DFT results

| crystal | symmetry | theory | result |
|---|---|---|---|
| Zr4IrPd | P4/mcc | r²SCAN | Pd quadrupolar coupling constant C<sub>Q</sub> (absolute value) 78.4 MHz; maximum palladium nuclear quadrupole resonance (NQR) frequency 23.5 MHz |
| Ba8Pd2In | C2/m | r²SCAN | In quadrupolar coupling constant C<sub>Q</sub> (absolute value) 68.1 MHz; maximum indium nuclear quadrupole resonance (NQR) frequency 11.3 MHz |
| C<sub>32</sub>H<sub>36</sub>Al<sub>2</sub>Cl<sub>2</sub>CrN<sub>2</sub>S<sub>2</sub> | P-1, No. 2 | r2SCAN+rVV10 | Cr quadrupolar coupling constant C<sub>Q</sub> (absolute value) 17.8 MHz; maximum chromium nuclear quadrupole resonance (NQR) frequency 10.2 MHz; electric field gradient V<sub>zz</sub> at Al -7.94 ×10²¹ V/m²; η of the EFG at Al 0.76; Al quadrupolar coupling constant C<sub>Q</sub> (absolute value) 28.1 MHz; maximum aluminum nuclear quadrupole resonance (NQR) frequency 7.74 MHz |
| ordered Sr<sub>0.5</sub>Ca<sub>0.5</sub>Ni<sub>4</sub>Sn<sub>2</sub> | I422, No. 97 | r²SCAN | Ca quadrupolar coupling constant C<sub>Q</sub> (absolute value) 4.86 MHz; maximum calcium nuclear quadrupole resonance (NQR) frequency 1.04 MHz; electric field gradient V<sub>zz</sub> at Ni -2.02 ×10²¹ V/m²; η of the EFG at Ni 0.42; Ni quadrupolar coupling constant C<sub>Q</sub> (absolute value) 7.89 MHz; maximum nickel nuclear quadrupole resonance (NQR) frequency 4.06 MHz |